DFT results

alpha-Al2O3 (T = 600 K) was studied in r²SCAN, where its cubic anharmonic force as a percentage of the harmonic force at classical thermal displacements equals 14, its percent 4-phonon contribution to τ⁻¹ of heat-carrying phonons equals 7 and its coherences' conductivity κC as a percentage of total lattice thermal conductivity equals 7.